Calculated properties

| Formula | Symmetry | Case | Method | Remark | Theoretical band gap [eV] | lab value |
|---|---|---|---|---|---|---|
| MgZn4Se3Te2 | R3m | - | RS-DDH+SOC | - | 1.33 | - |
| AgMnSe2 | P-3m1 | (10-10) surface, 9.8 Å film | optB88-vdW | - | 0.00 | - |
| Lu3OY | Pm-3m, cubic | at 0.5 GPa | r2SCAN | - | 0.00 | - |
| AsP3Pb4 | P-1, triclinic | - | HSE06 | - | 0.83 | - |
| BiF6Ga | R-3, rhombohedral | -1% biaxial strain in the (11-20) plane | HSE06 | - | 6.25 | - |
| PdIrTe3 | Cmc21 | (110) surface, 8.0 Å film | BEEF-vdW | - | 0.00 | - |
| PPdRh | P4/nmm, tetragonal | - | HSE06 | - | 0.00 | - |
| HfNbGa | P4/nmm | - | r2SCAN | - | 0.00 | - |
| O4TiZn2 | P4322, tetragonal | - | GW (G0W0 from r2SCAN) | - | 4.57 | O4TiZn2 (cubic inverse spinel, Fd-3m): optical gap 3.56 eV (direct Tauc plot, phase assigned within multiphase powder, diffuse reflectance Tauc plot) |
| C2K2O4 | Pbam, orthorhombic | - | r2SCAN | - | 3.15 | - |
| C15H12O2S | P-1 | - | r2SCAN+rVV10 | - | 3.01 | - |
| K2CdSnS4 | C2 | - | HISS | - | 3.50 | K2CdSnS4 (monoclinic): band gap 2.2 eV |
| alpha-O6SrTa2 | - | - | G0W0 with spin-orbit coupling | - | 5.26 | band gap 4.4 eV (orthorhombic) |
| WNi4Pt5 | P4/mmm | - | r2SCAN | - | 0.00 | - |
| cubic TeZn | - | +4.5% shear strain between [001] and [110] | HSEsol | - | 1.93 | unstrained TeZn (cubic, F-43m): band gap 2.26 eV (300 K) |
| CoZrSbO6 | P42nm | - | HSE06 | - | 2.70 | - |
| LiPrO2 | P21/c | - | HSE06 | 4f levels left out | 4.96 | - |
| Ti4W(010) surface | P21/m, monoclinic | 9.1 Å film | HSE06 | - | 0.00 | - |
| H8MoN2O4 | C2/m, monoclinic | - | HSE06 | - | 5.97 | - |
| AsSrZn | C2/m, monoclinic | - | DD-PBE0 | - | 0.70 | - |
| AuHf4N2Zn(11-20) surface | P-6m2, hexagonal | 4.8 Å film | PBEsol | - | 0.00 | - |
| CaLa2O6Ti | R3, rhombohedral | - | revPBE0+SOC | - | 5.99 | - |
| Al5HfNi2 | I4/mmm, tetragonal | -3% biaxial strain in the (001) plane | HSE12s | - | 0.00 | - |
| Cd4ZnS4Te | I-4m2 | (100) surface, 6.2 Å film | r2SCAN | - | 1.44 | - |
| CaGa2S2Se2 | Cccm, orthorhombic | - | r2SCANh | - | 3.15 | - |
| Ba2Ge4Mg3Pb2S16Tl2 | I-42d, tetragonal | - | HSE06 | - | 3.21 | - |
| Na2AuCoO4 | Amm2 | (010) surface, 5.4 Å film | HISS | not the ground state | 3.02 | - |
| LaO6PbSb | P312, trigonal | - | optB88-vdW | - | 2.23 | - |
| B4Ta2Ti | Immm, orthorhombic | - | PBEsol | - | 0.00 | - |
| Na2TlGaF6 | R3 | - | r2SCAN | - | 5.01 | - |
| Ni2O8P2Sr | R-3, rhombohedral | - | r2SCAN+U | - | 4.34 | - |
| Ac2Mn2O7Ra | I4/mmm, tetragonal | - | r2SCAN+U | - | 0.00 | - |